Within DFT (r2SCAN), EuPd3B [Pm-3m] is found to have a Eu 5d orbital occupancy per atom of 1.5, an occupied Eu 5d band centre relative to E_F of -3.56 eV, a Eu 4f orbital occupancy per atom of 6.8, an occupied Eu 4f band centre relative to E_F of -0.33 eV, a Pd 4d orbital occupancy per atom of 9.2 and an occupied Pd 4d band centre relative to E_F of -3.59 eV.
Within r²SCAN+U, Mn6O5F7 [Amm2] is found to have a Mn 3d orbital occupancy per atom of 4.9, an occupied Mn 3d band centre relative to E_F of -4.13 eV, an O 2p orbital occupancy per atom of 5.1, an occupied O 2p band centre relative to E_F of -3.82 eV, a F 2p orbital occupancy per atom of 5.7 and an occupied F 2p band centre relative to E_F of -5.80 eV.
Rb2U(PO4)2 [P-3] was studied in r²SCAN+U, where its Rb 4p orbital occupancy per atom equals 6.0, its normalized first moment of the occupied Rb 4p projected density of states about the VBM equals -10.56 eV, its U 6d orbital occupancy per atom equals 1.4, its normalized first moment of the occupied U 6d projected density of states about the VBM equals -5.61 eV, its U 5f orbital occupancy per atom equals 2.7 and its normalized first moment of the occupied U 5f projected density of states about the VBM equals -1.02 eV.
Y3IrGa3Si2 [P-62m] was studied in DFT (r2SCAN), where its Y 4d orbital occupancy per atom equals 2.2, its occupied Y 4d band centre relative to E_F equals -2.97 eV, its Ir 5d orbital occupancy per atom equals 8.0, its occupied Ir 5d band centre relative to E_F equals -3.10 eV, its Ga 4s orbital occupancy per atom equals 1.1 and its occupied Ga 4s band centre relative to E_F equals -7.33 eV.
Within DFT (r2SCAN), Y7CuS5 [Cmcm] is found to have an Y 4d orbital occupancy per atom of 2.1, a Cu 3d orbital occupancy per atom of 9.7, an occupied Cu 3d band centre relative to E_F of -3.06 eV, a S 3p orbital occupancy per atom of 4.6 and an occupied S 3p band centre relative to E_F of -5.43 eV.
Within DFT (r2SCAN), TmRhAl [Pnma] is found to have a Tm 5d orbital occupancy per atom of 2.0, an occupied Tm 5d band centre relative to E_F of -2.61 eV, a Rh 4d orbital occupancy per atom of 8.5, an occupied Rh 4d band centre relative to E_F of -2.74 eV, an Al 3p orbital occupancy per atom of 2.1 and an occupied Al 3p band centre relative to E_F of -3.02 eV.
Fe2CoSnC [Cmmm] was studied in DFT (r2SCAN), where its Fe 3d orbital occupancy per atom equals 6.7, its occupied Fe 3d band centre relative to E_F equals -3.02 eV, its Co 3d orbital occupancy per atom equals 7.9, its occupied Co 3d band centre relative to E_F equals -1.82 eV, its Sn 5s orbital occupancy per atom equals 1.4 and its occupied Sn 5s band centre relative to E_F equals -8.96 eV.
Cs2BeCrS4 [Fddd] was studied in r²SCAN+rVV10, where its Cs 5p orbital occupancy per atom equals 6.0, its normalized first moment of the occupied Cs 5p projected density of states about the VBM equals -8.25 eV, its Cr 3d orbital occupancy per atom equals 4.8, its normalized first moment of the occupied Cr 3d projected density of states about the VBM equals -2.64 eV, its S 3p orbital occupancy per atom equals 4.7 and its normalized first moment of the occupied S 3p projected density of states about the VBM equals -2.56 eV.
Within r²SCAN+rVV10, C12H13N3O3 [P-1] is found to have a C 2p orbital occupancy per atom of 2.6, a normalized first moment of the occupied C 2p projected density of states about the VBM of -5.72 eV, a H 1s orbital occupancy per atom of 0.6, a normalized first moment of the occupied H 1s projected density of states about the VBM of -7.15 eV, an O 2p orbital occupancy per atom of 4.9 and a normalized first moment of the occupied O 2p projected density of states about the VBM of -4.65 eV.